Co1 Fe2 Ir1 Sc4 [R-3m] | PBEsol+DMFT | coefficient of the T-linear term in the electronic heat capacity: 31.448 mJ/(mol K²)
C3 La2 Mo2 [C2/m], +3% biaxial strain in the (100) plane | PBEsol+DMFT | coefficient of the T-linear term in the electronic heat capacity: 4.914 mJ/(mol K²)
V5Pd [Cmmm], at 4.5 GPa | PBEsol+DMFT | coefficient of the T-linear term in the electronic heat capacity: 14.832 mJ/(mol K²)
ordered Ta₁.₅Nb₂.₅N₃ [Amm2] | PBEsol+DMFT | coefficient of the T-linear term in the electronic heat capacity: 6.993 mJ/(mol K²)
Co3 Cr2 Ta6 V1 [Immm] | PBEsol+DMFT | coefficient of the T-linear term in the electronic heat capacity: 46.09 mJ/(mol K²)
Ni1 Pd2 [I4/mmm], +1% uniaxial strain along [001] | PBEsol+DMFT | coefficient of the T-linear term in the electronic heat capacity: 32.43 mJ/(mol K²)
Co1 Cu1 Ru1 Ti3 [I4/mmm] | PBEsol+DMFT | coefficient of the T-linear term in the electronic heat capacity: 22.338 mJ/(mol K²)
(001)-oriented Cu4 Ni3 surface [C2/m], 5.2 Å film | PBEsol+DMFT | coefficient of the T-linear term in the electronic heat capacity: 56.294 mJ/(mol K²)
Mo1 S3 Se1 V1 [P3m1] | PBEsol+DMFT | coefficient of the T-linear term in the electronic heat capacity: 14.394 mJ/(mol K²)
Rh1 Ta1 [P4/mmm] | PBEsol+DMFT | coefficient of the T-linear term in the electronic heat capacity: 3.578 mJ/(mol K²)
VP4 [C2/c] | PBEsol+DMFT | coefficient of the T-linear term in the electronic heat capacity: 7.585 mJ/(mol K²)
O4 Ti1 V1 [I4₁md] | PBEsol+DMFT | coefficient of the T-linear term in the electronic heat capacity: 43.656 mJ/(mol K²)
Ag1 Hf1 Pd1 Sn1 [F-43m], on the lattice of HfPdAgAl | PBEsol+DMFT | coefficient of the T-linear term in the electronic heat capacity: 2.828 mJ/(mol K²)
ordered VS₁.₅Se₀.₅ [Pm] | PBEsol+DMFT | coefficient of the T-linear term in the electronic heat capacity: 13.617 mJ/(mol K²)
Ge4 Hf1 Ni4 Zr2 [Immm], +1% uniaxial strain along [100], other dimensions held | PBEsol+DMFT | coefficient of the T-linear term in the electronic heat capacity: 11.37 mJ/(mol K²)
Ba2 Co1 Mg4 Pt1 [Amm2], Amm2 order with 67% unlike pairs | PBEsol+DMFT | coefficient of the T-linear term in the electronic heat capacity: 22.256 mJ/(mol K²)
Hf1 Nb1 S8 Zr2 [I4/mmm] | PBEsol+DMFT | coefficient of the T-linear term in the electronic heat capacity: 67.60 mJ/(mol K²)
CoNi5 [P-62m] | PBEsol+DMFT | coefficient of the T-linear term in the electronic heat capacity: 142.14 mJ/(mol K²)
Ga3 Pd1 Sr2 [P-6m2] | PBEsol+DMFT | coefficient of the T-linear term in the electronic heat capacity: 9.594 mJ/(mol K²)
VPd5 [Cmmm] | PBEsol+DMFT | coefficient of the T-linear term in the electronic heat capacity: 32.238 mJ/(mol K²)
As3 N1 Ru2 [Pm] | PBEsol+DMFT | coefficient of the T-linear term in the electronic heat capacity: 2.454 mJ/(mol K²)
ordered Ta₀.₅Nb₀.₅N [Pbcm], 2 + 2 superlattice | PBEsol+DMFT | coefficient of the T-linear term in the electronic heat capacity: 1.022 mJ/(mol K²)
Nb1 Ti3 [Cmcm] | PBEsol+DMFT | coefficient of the T-linear term in the electronic heat capacity: 12.552 mJ/(mol K²); vs observed: Ti0.75Nb0.25 (alloy): Sommerfeld coefficient 8.45 mJ/(mol K²) (low-temperature specific heat)
dinickel boride (Ni₂B) [P6₃/mmc] | PBEsol+DMFT | coefficient of the T-linear term in the electronic heat capacity: 5.127 mJ/(mol K²)
BaVO3 [R-3m] | PBEsol+DMFT | coefficient of the T-linear term in the electronic heat capacity: 8.850 mJ/(mol K²)
Ca2 Ge3 La1 Pd1 Pt2 [Amm2] | PBEsol+DMFT | coefficient of the T-linear term in the electronic heat capacity: 11.313 mJ/(mol K²)
In1 Pd3 [Pm-3m], +0.8% uniaxial strain along [111] | PBEsol+DMFT | coefficient of the T-linear term in the electronic heat capacity: 4.760 mJ/(mol K²)
(010)-oriented Al5 Ti1 surface [Cmmm], 12.5 Å film | PBEsol+DMFT | coefficient of the T-linear term in the electronic heat capacity: 8.076 mJ/(mol K²)
Ba2TcS4 [I4/mmm] | PBEsol+DMFT | coefficient of the T-linear term in the electronic heat capacity: 13.391 mJ/(mol K²)
dicobalt germanide (Co₂Ge) [Pnma], (100) face, 4.9 Å film | PBEsol+DMFT | coefficient of the T-linear term in the electronic heat capacity: 63.21 mJ/(mol K²)
Cu2 O3 S3 Si2 [Pmm2] | PBEsol+DMFT | coefficient of the T-linear term in the electronic heat capacity: 4.24 mJ/(mol K²)
Se2 Sn2 Ti1 Zr1 [P4mm], at 4 GPa | PBEsol+DMFT | coefficient of the T-linear term in the electronic heat capacity: 6.396 mJ/(mol K²)